| formula | space group | method | result |
|---|---|---|---|
| PdLaGeSi2 | I4mm | DFT (r2SCAN) | La-5d N(EF) per eV per La atom 0.19; La-4f N(EF) per eV per La atom 0.093; Pd-4d N(EF) per eV per Pd atom 0.10; Ge-4s N(EF) per eV per Ge atom 0.018; Ge-4p N(EF) per eV per Ge atom 0.19; Si-3p N(EF) per eV per Si atom 0.18 |
| YLaCa2S4 | P2/m | DFT (r2SCAN) | Ca-3d N(EF) per eV per Ca atom 0.26; La-5d N(EF) per eV per La atom 0.93; La-4f N(EF) per eV per La atom 0.15; Y-4d N(EF) per eV per Y atom 0.94; S-3p N(EF) per eV per S atom 0.062 |
| Zn5CuRh4 | P4/mmm | DFT (r2SCAN) | Rh-4d N(EF) per eV per Rh atom 0.59; Cu-3d N(EF) per eV per Cu atom 0.053; Zn-3d N(EF) per eV per Zn atom 0.017 |
| Al2Pd8Se | C2/m | DFT (r2SCAN) | Pd-4d N(EF) per eV per Pd atom 0.29; Al-3p N(EF) per eV per Al atom 0.35; Se-4p N(EF) per eV per Se atom 0.48 |
| GaTi3 | Pmmn | DFT (r2SCAN) | Ti-3d N(EF) per eV per Ti atom 0.79; Ga-4s N(EF) per eV per Ga atom 0.007; Ga-4p N(EF) per eV per Ga atom 0.15 |
| La6Ge2Sb3Te | C2/m | r2SCAN+rVV10 | La-5d N(EF) per eV per La atom 0.33; La-4f N(EF) per eV per La atom 0.086; Ge-4s N(EF) per eV per Ge atom 0.002; Ge-4p N(EF) per eV per Ge atom 1.13; Sb-5s N(EF) per eV per Sb atom 0.004; Sb-5p N(EF) per eV per Sb atom 0.39 |
| ZnAu2Y2 | P4/mbm | DFT (r2SCAN) | Y-4d N(EF) per eV per Y atom 1.17; Au-5d N(EF) per eV per Au atom 0.064; Zn-3d N(EF) per eV per Zn atom 0.006 |
| Fe4Sc3Ge4 | Immm | DFT (r2SCAN) | Sc-3d N(EF) per eV per Sc atom 0.77; Fe-3d N(EF) per eV per Fe atom 0.95; Ge-4s N(EF) per eV per Ge atom 0.011; Ge-4p N(EF) per eV per Ge atom 0.16 |
| BiPd4BaAs2 | P4/mmm | DFT (r2SCAN) | Ba-5d N(EF) per eV per Ba atom 0.33; Pd-4d N(EF) per eV per Pd atom 0.42; Bi-6s N(EF) per eV per Bi atom 0.046; Bi-6p N(EF) per eV per Bi atom 0.52; As-4s N(EF) per eV per As atom 0.023; As-4p N(EF) per eV per As atom 0.67 |
| Au2PtLa3 | Immm | DFT (r2SCAN) | La-5d N(EF) per eV per La atom 0.79; La-4f N(EF) per eV per La atom 0.085; Pt-5d N(EF) per eV per Pt atom 0.044; Au-5d N(EF) per eV per Au atom 0.030 |
| Na3Pt4Ge4 | I-43m | DFT (r2SCAN) | Pt-5d N(EF) per eV per Pt atom 0.19; Ge-4s N(EF) per eV per Ge atom 0.048; Ge-4p N(EF) per eV per Ge atom 0.36 |
| Sn2AgLa | P4/nmm | DFT (r2SCAN) | La-5d N(EF) per eV per La atom 0.62; La-4f N(EF) per eV per La atom 0.088; Ag-4d N(EF) per eV per Ag atom 0.065; Sn-5s N(EF) per eV per Sn atom 0.028; Sn-5p N(EF) per eV per Sn atom 0.47 |
| SnAsN | P21/c | r2SCAN+rVV10 | Sn-5s N(EF) per eV per Sn atom 0.10; Sn-5p N(EF) per eV per Sn atom 0.17; As-4s N(EF) per eV per As atom 0.022; As-4p N(EF) per eV per As atom 0.18; N-2p N(EF) per eV per N atom 0.003 |
| In2Bi | Fmmm | r2SCAN+rVV10 | In-5s N(EF) per eV per In atom 0.11; In-5p N(EF) per eV per In atom 0.26; Bi-6s N(EF) per eV per Bi atom 0.040; Bi-6p N(EF) per eV per Bi atom 0.45 |
| Zn5Au2Ag2 | C2/m | DFT (r2SCAN) | Ag-4d N(EF) per eV per Ag atom 0.036; Au-5d N(EF) per eV per Au atom 0.057; Zn-3d N(EF) per eV per Zn atom 0.005 |
| BiInMg14 | P-6m2 | DFT (r2SCAN) | In-5s N(EF) per eV per In atom 0.078; In-5p N(EF) per eV per In atom 0.49; Bi-6s N(EF) per eV per Bi atom 0.011; Bi-6p N(EF) per eV per Bi atom 0.28 |
| ZnRu2Ti3 | P4/mmm | DFT (r2SCAN) | Ti-3d N(EF) per eV per Ti atom 0.24; Ru-4d N(EF) per eV per Ru atom 0.072; Zn-3d N(EF) per eV per Zn atom 0.006 |
| Zn2LaSr2 | P4/mbm | DFT (r2SCAN) | Sr-4d N(EF) per eV per Sr atom 0.69; La-5d N(EF) per eV per La atom 1.29; La-4f N(EF) per eV per La atom 0.16; Zn-3d N(EF) per eV per Zn atom 0.006 |
| SrLaGaGe | Amm2 | DFT (r2SCAN) | Ge-4p N(EF) per eV per Ge atom 0.059 |
| In5AgCa2 | I4/mmm | DFT (r2SCAN) | Ca-3d N(EF) per eV per Ca atom 0.51; Ag-4d N(EF) per eV per Ag atom 0.067; In-5s N(EF) per eV per In atom 0.063; In-5p N(EF) per eV per In atom 0.41 |
| AgPd3La2Si4 | P-4m2 | DFT (r2SCAN) | La-5d N(EF) per eV per La atom 0.59; La-4f N(EF) per eV per La atom 0.083; Pd-4d N(EF) per eV per Pd atom 0.20; Ag-4d N(EF) per eV per Ag atom 0.090; Si-3p N(EF) per eV per Si atom 0.37 |
| InAu2Tb2 | P4/mbm | DFT (r2SCAN) | Tb-5d N(EF) per eV per Tb atom 0.91; Au-5d N(EF) per eV per Au atom 0.072; In-5s N(EF) per eV per In atom 0.040; In-5p N(EF) per eV per In atom 0.50 |
| Ba2Cu6GaSi | R-3m | DFT (r2SCAN) | Ba-5d N(EF) per eV per Ba atom 0.65; Cu-3d N(EF) per eV per Cu atom 0.12; Ga-4s N(EF) per eV per Ga atom 0.060; Ga-4p N(EF) per eV per Ga atom 0.82; Si-3p N(EF) per eV per Si atom 0.59 |
| FeIrCuGa | F-43m | DFT (r2SCAN) | Fe-3d N(EF) per eV per Fe atom 0.81; Ir-5d N(EF) per eV per Ir atom 0.48; Cu-3d N(EF) per eV per Cu atom 0.19; Ga-4s N(EF) per eV per Ga atom 0.030; Ga-4p N(EF) per eV per Ga atom 0.32 |